Calculated properties

tetragonal Sc2VMoGa2 (P-4m2); GGA-PBEsol; unit cell volume (6 atoms): 103.2 Å³
triclinic CrFe2S4 (P-1); GGA-PBEsol (remark: doubtful); unit cell volume (Z = 1): 90.73 Å³
orthorhombic Cs3RbIr2Cl2Br10 (Pmm2); PET-OMat-S (machine-learned potential); volume of the conventional unit cell: 640.5 Å³; number of formula units Z: 1
orthorhombic K4Nb2S11 (Pca21); GGA-PBEsol; unit-cell volume (68 atoms): 1735 Å³
tetragonal Mg3Rh2Cu (P4/mmm); vdW-DF2; unit cell volume: 96.80 Å³; number of atoms in the cell: 6; volume per atom: 16.13 Å³
Gd2ZrO5 (Cmcm); r²SCAN; unit cell volume: 517.4 Å³; number of formula units Z: 4; volume per atom: 16.17 Å³
V2CAs MAX phase; r²SCAN; volume of the unit cell (Z = 2): 94.16 Å³; volume per atom: 11.77 Å³
BaCu4Te3 (Cmcm); r²SCAN; unit cell volume (Z = 4): 757.8 Å³; volume per atom: 23.68 Å³
O1-NiO2; MACE-MPA-0+D3(BJ) (machine-learned potential) (remark: doubtful: it relaxed to a cell whose proportions differ from the given one's by over 8%); volume of the unit cell (Z = 1): 33.17 Å³
tetragonal Li2Pd2H (P4/mmm); GGA-PBEsol; volume of the conventional unit cell: 56.55 Å³; number of formula units Z: 1
triclinic LiCr5Si8O24 (P-1); r2SCAN+U+rVV10; volume of the unit cell (76 atoms): 868.7 Å³
orthorhombic Tl2Zn3Te4 (Ibam); r2SCAN+rVV10; volume of the unit cell: 1075 Å³; number of atoms in the cell: 36
orthorhombic AgCu2Se2 (Pmma); r2SCAN+rVV10; volume of the unit cell (Z = 2): 186.5 Å³
Ge4SF6 (R3); r2SCAN+rVV10; unit cell volume (hexagonal axes): 555.2 Å³; number of atoms in the cell: 33; volume per atom: 16.83 Å³
Ca3AsBr3 (Pm-3m); PET-MAD-S 1.6 (machine-learned potential); cell volume V: 208.0 Å³; number of formula units Z: 1
SrMgAg (Pnma); vdW-DF-cx; cell volume V (Z = 4): 324.7 Å³